DFT results

- KAgF6 (R-3m), under an applied pressure of 6 GPa: r2SCAN+D4 lowest ω_opt(Γ) (< 0 if imaginary) -88.92 cm^-1, ε_∞ (isotropic average) 3.356, direction-averaged n(0) 1.832
- Co3Ni (Pm-3m): HSEsol calculated band-gap energy 0.00 eV
- Tl2AcPu3O12 (R-3m): r2SCAN ΔE_hull 79 meV atom⁻¹, cohesive energy per atom 5.34 eV/atom, mass per unit volume 8.37 g/cm³
- SrMgZn (P4/nmm): r2SCAN room-temperature resistivity 15.6 μΩ·cm
- film of Co2FeGa(111) (Fm-3m) on La2O2Se(0001) (P-3m1): r2SCAN+rVV10 shortest nearest-neighbor distance across the interface 2.09 Å, interfacial dipole 1.68 eV
- Sc5Mg2Ir2Au (P4/mbm): r2SCAN d_NN(Sc–Ir) 2.61 Å, d_NN(Sc–Au) 2.93 Å, d_NN(Mg–Ir) 3.02 Å
- Al2O3 (C2/m), Ni interstitial migration, θ-phase, charge state +2, unpaired electrons: 2: HSE06 migration barrier along [0 1 0] 0.53 eV
- a-O-Y (40 at.% Y, balance O), Y vacancy, average over sites, Fermi level at the valence band maximum (VBM), relative to hcp Y metal: r2SCAN (remark: the same calculation in HSE06 failed its lab check; a learned potential made the glass) E_form for charge state -1 11.82 eV, E_form for charge state -2 12.79 eV, E_form for charge state -3 13.72 eV
- SiO2 (C2221), +3% uniaxial strain along [001]: r2SCAN+D3(BJ) strain-induced change in total energy 2.142 meV atom⁻¹, σ (uniaxial, tension positive) 1.471 GPa
- CrGaS3 (Cmc21): optPBE-vdW largest atomic spin magnetic moment 2.893 Bohr magnetons
- Rb3Ho(BO3)2 (P-3m1): r2SCAN V/N 15.9 A^3/atom
- Ca2Au9Bi (R-3m): r2SCAN interband ε_2 averaged over 800–2500 nm 42
- film of TiC(100) (Fm-3m) on MoO3(100) (Pnma): r2SCAN+rVV10 shortest nearest-neighbor distance across the interface 2.12 Å, interfacial dipole -2.05 eV
- Cs2MgGeS4 (I-42m): BLYP+D3 calculated lowest direct band-gap energy E_dir 2.500 eV
- RbWOBr4 (C2/m): r2SCAN+U+rVV10 Néel point 4.7 K, mean-field transition temperature T_MF 18 K, paramagnetic Curie temperature θ_p 15 K, bandwidth of the spin-wave dispersion 18 meV, maximum magnon velocity v_max 1.6 km s⁻¹
- Zn3Te2Se (Cc), n-type conduction: HSE06 with spin–orbit coupling highest power factor normalised by the relaxation time at 600 K with a Seebeck coefficient of magnitude no less than 100 microvolts per K 3.8 ×10¹⁰ W/(m K² s)
- La3TaO7 (P-1): r2SCAN C11 234 GPa, C12 104 GPa, C13 111 GPa, C22 209 GPa, C23 97.5 GPa, C33 277 GPa
- ZnCdSe (Zn fraction 0.0625)–Zn0.4375Cd0.5625S0.5Te0.5 heterointerface on ZnS0.3125Te0.6875(001): HSE06 with spin–orbit coupling CBO (second layer − the first layer) 0.586 eV, VBO (first layer − the second layer) -0.419 eV, calculated band gap E_g of the first layer 1.347 eV, calculated band gap E_g of the second layer 1.514 eV
- Mg3Se2S (Cc): r2SCAN+rVV10 with HSE06 band edges p-type doping limit above the VBM 0.37 eV, n-type doping limit below the CBM -0.67 eV
- SrBi2O4 (C2/m), n-type conduction: r2SCAN with spin–orbit coupling peak thermoelectric power factor per relaxation time at 300 K 11 ×10¹⁰ W/(m K² s), peak thermoelectric power factor per relaxation time at 600 K 21 ×10¹⁰ W/(m K² s), peak thermoelectric power factor per relaxation time at 900 K 30 ×10¹⁰ W/(m K² s)
- Bi2Sb4S4Te5 (Cm): r2SCAN+D3(BJ) ΔH_f -0.25 eV/atom
- pyrite-type MgO2, (110) slab, top layer O, then Mg2O2: r2SCAN surface energy per unit area 2.00 J m⁻²
- K3Pm3ZrS8 (R-3m): r2SCAN+rVV10 shifted to the HSE06 gap n_∞ 2.23, ion-clamped dielectric constant 4.96, n at 589 nm 2.37, Δn(λ → ∞) 0.173, Δn at 589 nm 0.231, energy at which direct absorption first reaches 1 per micrometre 3.10 eV
- MgNiIn4 (I4/mcm), (100) slab, ISPIN = 1: r2SCAN+rVV10 E_vac − E_F 4.03 eV